Computed values

DFT-r2SCAN run on MgSc7N8 (Fm-3m) finished: cell volume V (Z = 4) = 722.6 Å³
DFT-HSE06 run on TaRu3 (I4/mmm) finished: unit cell volume (8 atoms) = 114.8 Å³
DFT-r2SCAN run on Pd2Ga (Pnma) finished: unit cell volume (Z = 4) = 175.7 Å³
MACE-MPA-0 (machine-learned potential) run on CuNiS₂ (#194) finished: unit cell volume = 134.0 Å³, number of atoms in the cell = 8
r2SCAN+rVV10 run on Hf₃VSe₈ (#166) finished: conventional cell volume (hexagonal axes, Z = 3) = 891.7 Å³
DFT-r2SCAN run on VPd₂Cu (#47) finished: unit-cell volume = 55.32 Å³, number of atoms in the cell = 4, volume per atom = 13.83 Å³
DFT-PBEsol run on ZrAuZn₄ (#191) finished: cell volume V (6 atoms) = 93.77 Å³
PET-MAD-S 1.6 (machine-learned potential) run on Hg₂MgZnSe₄ (#39) finished: unit cell volume = 862.4 Å³, number of atoms in the cell = 32, volume per atom = 26.95 Å³
SevenNet-0 (machine-learned potential) run on MoP₂ (#12) finished: volume of the conventional unit cell (12 atoms) = 176.2 Å³
DFT-r2SCAN run on Cd₂Zn₂S₃Te (#47) finished: cell volume V = 164.7 Å³, number of atoms in the cell = 8
DFT-PBE run on Zr₂TiSnTe₈ (#10) finished: volume of the unit cell (Z = 1) = 385.1 Å³
PBE+D3(BJ) run on tolbachite (CuCl₂) (remark: doubtful: a missing or small moment may come from starting with too little spin, or none) finished: volume of the conventional unit cell = 125.7 Å³, number of atoms in the cell = 6
DFT-r2SCAN run on La₈BiSe₇ (#225) finished: cell volume V = 1890 Å³, number of formula units Z = 4
PET-OMat-S+D3(BJ) (machine-learned potential) run on GeH₃Cl (#36) finished: unit cell volume = 316.0 Å³, number of formula units Z = 4
DFT-PBE run on L12 LaTl₃ (#221) finished: unit-cell volume (Z = 1) = 117.7 Å³, volume per atom = 29.41 Å³
DFT-r2SCAN run on CaPb₂SnTe₄ (#10) finished: volume of the unit cell = 270.5 Å³, number of formula units Z = 1